Crystal & Symmetry & Functional & Remark & S_298.15 [J/(mol K)] & experiment \\
\hline
NiAs-type NiTe & P63/mmc & DFT (PBEsol) & - & 77.30 & standard entropy 19.13 cal/(mol K) (NiAs type, 298 K) \\
RuRhAl2 & P4/mmm & PET-OMAD-S (machine-learned potential) & - & 98.40 & - \\
4H-silicon carbide (SiC) & - & PET-OMAD-S (machine-learned potential) & - & 17.394 & SiC (phase not stated): standard entropy 16.6 J/(mol K) (298 K) \\
AlW & P-6m2, hexagonal & DFT (PBEsol) & - & 59.56 & - \\
BVO₄ & I4₁/amd, tetragonal & PET-OMAD-S (machine-learned potential) & - & 61.92 & - \\
cobalt monosilicide (CoSi) & C2/m, monoclinic & DFT (PBEsol) & doubtful: it relaxed to a cell whose proportions differ from the given one's by over 8% & 48.18 & CoSi (P213): standard entropy 10.2 cal/(mol K) (298 K) \\
TiSiC₂ & R3m, rhombohedral & r2SCAN meta-GGA & - & 47.04 & - \\
Sr3Se2Te & P-3m1 & PET-OMAD-S (machine-learned potential) & - & 256.50 & - \\
La₂AsTe & P4/mmm, tetragonal & DFT (PBEsol) & - & 167.20 & - \\
GaSiP & R3m, rhombohedral & r2SCAN meta-GGA & - & 68.67 & - \\
Ag₂SrBaAs₂ & P-3m1, trigonal & PET-OMAD-S (machine-learned potential) & - & 262.32 & - \\
ordered Sc₀.₅Al₀.₅N & P4/nmm, tetragonal & PET-OMAD-S (machine-learned potential) & - & 28.60 & - \\